compound; symmetry; case; method; remark; result
Zr2MgO5; Cmcm; -; r²SCAN, quasi-harmonic to first order, at constant pressure, with the electrons' part, if any; -; heat capacity at constant pressure at 300 K (r2SCAN) 153.6 J/(mol K)
PtRhZrMg; F-43m; -; DFT (r2SCAN); -; "energy above the hull (EAH) 37 meV/atom; energy of cohesion 5.55 eV per atom; density of states at the Fermi level 0.62 per eV per atom; unrenormalised electronic heat capacity coefficient 5.88 mJ/(mol K²); crystal density 10.27 g/cm^3; heat of formation with spin-orbit effects included -0.907 eV per atom"
Mo3VS2Se6; Pm; +1.2% biaxial strain in the (001) plane; PBEsol+DMFT; -; Sommerfeld constant 10.45 mJ/(mol K²)
IrInO4; P2/c; -; DFT (r2SCAN); -; "energy above the hull (EAH) 81 meV/atom; energy of cohesion 4.65 eV per atom; density of states at the Fermi level 0.37 per eV per atom; unrenormalised electronic heat capacity coefficient 5.22 mJ/(mol K²); crystal density 8.72 g/cm^3; heat of formation with spin-orbit effects included -1.190 eV per atom"
Y6Sr2BaO12; P-6; -; r²SCAN, quasi-harmonic to first order, at constant pressure, with the electrons' part, if any; -; heat capacity at constant pressure at 300 K (r2SCAN) 447 J/(mol K)
AgY2Cd; Fm-3m; -; PET-OMAD-S (machine-learned potential); -; "wavenumber of the lowest-lying optical phonon at the Brillouin zone centre (negative if imaginary) 64.77 cm⁻¹; direction-averaged CLTE at 300 K 15.53 ppm/K; Grüneisen parameter at 300 K 1.745; isobaric heat capacity Cp at T = 300 K 100.20 J/(mol K); S at 298.15 K 187.76 J/(mol K)"
MnFe2GeN; I4/mcm; -; PBEsol+DMFT; not the ground state; Sommerfeld constant 23.265 mJ/(mol K²)
Ca4SSe3; P4/mmm; -; DFT (r2SCAN); -; S at 298.15 K 263.36 J/(mol K)
Ta3S4; P63/m; -; DFT (r2SCAN); -; "energy above the hull (EAH) 22 meV/atom; energy of cohesion 6.24 eV per atom; density of states at the Fermi level 0.44 per eV per atom; unrenormalised electronic heat capacity coefficient 7.21 mJ/(mol K²); crystal density 8.30 g/cm^3; heat of formation with spin-orbit effects included -1.138 eV per atom"
Mn5B2Ga; I4/mcm; -; PBEsol+DMFT; -; Sommerfeld constant 93.52 mJ/(mol K²)
amorphous SnZnOx (Sn:Zn = 80:20); -; -; r²SCAN+rVV10; a learned potential made the glass; "vibrational entropy at 300 K 2.43 k_B per atom; zero-point vibrational energy 67.2 meV/atom"
HgF2; Fm-3m; -; DFT (r2SCAN); -; "direction-averaged CLTE at 300 K 18.90 ppm/K; isobaric heat capacity Cp at T = 300 K 71.46 J/(mol K); S at 298.15 K 97.41 J/(mol K)"